Simulation summary

* LaAs$_{2}$ (lanthanum arsenide) (space group Cc, No. 9): DFT-r2SCAN ΔE$_{f}$ -1.24 eV atom⁻¹
* Fe$_{5}$Co$_{2}$Pt intermetallic (space group R3m, No. 160): HISS calculated bandgap 0.00 eV
* beta-Al$_{2}$Te$_{3}$: r²SCAN+rVV10 second-order elastic constant C$_{46}$ 1.0 GPa
* tau-Zr(HPO$_{4}$)$_{2}$: DFT-r2SCAN V$_{zz}$(Zr) 1.34 ×10²¹ V/m², EFG asymmetry parameter η at the Zr site 0.48, Zr quadrupolar coupling constant C$_{Q}$ (absolute value) 5.72 MHz, position of the highest-frequency peak in the zirconium NQR spectrum 1.65 MHz, V$_{zz}$(H) 3.83 ×10²¹ V/m², EFG asymmetry parameter η at the H site 0.10
* BaBe2Si2O7 (space group Pmn21), Li on Be's site: r²SCAN with HSE06 band edges no. of unpaired e⁻ (charge +1) 0.00, no. of unpaired e⁻ (charge 0) 1, no. of unpaired e⁻ (charge -1) 0.00
* SrAgSi (strontium silver silicide) (space group I-4m2, No. 119): DFT-r2SCAN volume per atom 25.1 Å³/atom
* Li$_{4}$CrSbO$_{6}$ (space group C2, No. 5): DFT-HSE06 magnitude of the largest Cr magnetic moment within atomic spheres 2.46 Bohr magnetons
* Ag6Au2Te3S (space group R32): r²SCAN+rVV10 bulk modulus K 58 GPa
* MgZnS2 (space group I-42d): r²SCAN+rVV10 G-modulus 26 GPa, Young's modulus 70 GPa
* melt-quenched amorphous Sb–Te–Se (41 at.% Sb, 31 at.% Te and 28 at.% Se): r²SCAN+rVV10 (remark: a learned potential made the glass) density 5.62 g cm⁻³
* LiCdCoF6 (space group C2/c): r²SCAN+U ΔE$_{f}$ -2.51 eV atom⁻¹
* ZrSi$_{2}$(010) (Cmcm) on top of HoAuSn(110) (F-43m): r²SCAN+rVV10 (remark: this method failed a lab check: work of separation) interface separation energy 2.53 J/m²
* Cu$_{3}$HfSe$_{4}$ (copper hafnium selenide) (space group P-43m, No. 215): DFT-r2SCAN unscreened free-carrier plasma energy ħω_p 2.25 eV, lowest plasmon frequency 8.35 eV, total solar absorptance of an opaque surface 77 %, VLT (10 nm film) 89 %, average interband ε₂ between 800 and 2500 nm 3.3
* C$_{5}$H$_{3}$I$_{2}$N (space group Fmm2, No. 42), at 2 GPa: r²SCAN+D3(BJ) harmonic mean of the directional hole effective masses 0.809 m0
* AgAlSiO$_{4}$ (space group I-4, No. 82): DFT-r2SCAN Fröhlich coupling constant α for electrons 2.23, E$_{b}$ (electron polaron) 127 meV, polaronic electron mass 0.72 m0, hole Fröhlich coupling constant 8.06, mean longitudinal optical phonon energy 55 meV
* Zr3RhAl3Ge2 (space group P-62m): DFT-r2SCAN spectral position of the reflectivity minimum 480 nm, reflectance at the dip 47 %
* Pb2ZrTiO6 (space group R3m), P on Ti's site: DD-RSH-CAM (1+/0) CTL above the VBM 2.91 eV, (1+/0) CTL below the CBM 1.45 eV
* InTeS (space group P2$_{1}$/c, No. 14): r²SCAN+rVV10 magnetization M 0.00 Bohr magnetons per atom
* TaFeGe (tantalum iron germanide) (space group P-62m, No. 189): DFT-r2SCAN ΔE$_{f}$ -0.27 eV atom⁻¹
* NaYbAs$_{2}$O$_{7}$ (space group C2, No. 5): DFT-r2SCAN V$_{zz}$(Na) 1.62 ×10²¹ V/m², EFG asymmetry parameter η at the Na site 0.42, Na quadrupolar coupling constant C$_{Q}$ (absolute value) 4.08 MHz, position of the highest-frequency peak in the sodium NQR spectrum 2.10 MHz, V$_{zz}$(As) 13.1 ×10²¹ V/m², EFG asymmetry parameter η at the As site 0.10
* Zn$_{2}$Pb$_{5}$S$_{5}$Se$_{2}$ (space group Cm, No. 8): SevenNet-l3i5 (machine-learned potential) lowest optical phonon frequency at Γ (imaginary shown as negative) 26.75 cm-1
* La$_{5}$GeBi$_{4}$ (space group I4/m, No. 87): r²SCAN+rVV10 second-order elastic constant C$_{16}$ 18.7 GPa
* SrPo (space group Fm-3m): r²SCAN and r²SCAN+rVV10 ε$_{inf}$ 6.16, ionic part of the relative permittivity 4.82, optical index n 2.48, birefringence magnitude 0.000, optical reflectivity at photon energies below E$_{g}$ 0.181, electronic polarizability 11.9 Å³ per formula unit
* Dy$_{2}$Re$_{3}$Si$_{5}$ (dysprosium rhenium silicide) (space group P4/mnc, No. 128): DFT-r2SCAN bare plasma frequency ω$_{pl}$ 1.99 eV, rms electron group velocity at E$_{F}$ 2.64 ×10⁵ m/s, ρλ 35.7 ×10⁻¹⁶ Ω m², lowest plasma frequency ω$_{p}$ 1.23 eV, maximum Drude plasma frequency 2.98 eV, ρ × λ (best axis) 17.3 ×10⁻¹⁶ Ω m²